{"compound": "SbBO₃", "space_group": "R3", "method": "PBE", "total magnetic moment per formula unit [μB]": 0.00}
{"compound": "MgGa2SnP4", "space_group": "I-4", "method": "r²SCAN", "total magnetic moment per formula unit [μB]": 0.00}
{"compound": "ScGdO₃", "space_group": "P3m1", "method": "HSE06", "remark": "another spin order may be lower", "total magnetic moment per formula unit [μB]": 7.0}
{"compound": "Mn2SnS3", "space_group": "P-3m1", "method": "r²SCAN+rVV10", "total magnetic moment per formula unit [μB]": 0.00}
{"compound": "Ag₁₃Pt₁₂Ir", "space_group": "R-3", "method": "r²SCAN", "total magnetic moment per formula unit [μB]": 0.00}
{"compound": "FeO", "space_group": "P4/nmm", "method": "r²SCAN", "total magnetic moment per formula unit [μB]": 0.00}
{"compound": "Au2NiF5", "space_group": "Cmcm", "method": "PBE+U", "total magnetic moment per formula unit [μB]": 0.00}
{"compound": "Ir₂CsSi₂", "space_group": "I4/mmm", "method": "PBE", "total magnetic moment per formula unit [μB]": 0.00}
{"compound": "Rb2HoIO6", "space_group": "Fm-3m", "method": "PBE", "remark": "4f moments left out", "total magnetic moment per formula unit [μB]": 0.00}
{"compound": "GaNaTe₂", "space_group": "I-42d", "method": "r²SCAN+rVV10", "total magnetic moment per formula unit [μB]": 0.00}
{"compound": "Ba₄SrH₄(CN₂)₃", "space_group": "P4/mbm", "method": "r²SCAN", "total magnetic moment per formula unit [μB]": 0.00}
{"compound": "Au₆Ho", "space_group": "R-3", "method": "vdW-DF3-opt2", "remark": "4f moments left out", "total magnetic moment per formula unit [μB]": 0.00}
{"compound": "CsMg3GeBi", "space_group": "P4/nmm", "method": "HSE06", "total magnetic moment per formula unit [μB]": 0.00}
{"compound": "NiPtF6", "space_group": "R-3", "method": "revPBE", "total magnetic moment per formula unit [μB]": 1.99}
{"compound": "CoWP", "space_group": "P-62m", "method": "r²SCAN", "total magnetic moment per formula unit [μB]": 0.00}
{"compound": "CsMg₂RhSb₃O₁₂H", "space_group": "P-1", "method": "r²SCAN", "total magnetic moment per formula unit [μB]": 0.00}
{"compound": "FeAg₂Na₄Cl₈", "space_group": "I4/mmm", "method": "r²SCAN+rVV10", "total magnetic moment per formula unit [μB]": 0.00}
{"compound": "SnMgSb₂", "space_group": "P-4m2", "method": "r²SCAN", "total magnetic moment per formula unit [μB]": 0.00}
{"compound": "Al₄Fe₅Si", "space_group": "P4/mmm", "method": "r²SCAN", "total magnetic moment per formula unit [μB]": 2.87}
{"compound": "Li2VSe2", "space_group": "P-4m2", "method": "r²SCAN+rVV10", "remark": "another spin order may be lower", "total magnetic moment per formula unit [μB]": 3.0}
{"compound": "PtUSb", "space_group": "P6₃/mmc", "method": "HSE06", "remark": "another spin order may be lower", "total magnetic moment per formula unit [μB]": 2.76}
{"compound": "LuK₃Sb₂", "space_group": "Ibam", "method": "r²SCAN", "total magnetic moment per formula unit [μB]": 0.00}
{"compound": "NiPd", "space_group": "R-3m", "method": "r²SCAN+rVV10", "total magnetic moment per formula unit [μB]": 1.18}
{"compound": "ReTa₂B₂", "space_group": "P4/mbm", "method": "r²SCAN", "total magnetic moment per formula unit [μB]": 0.00}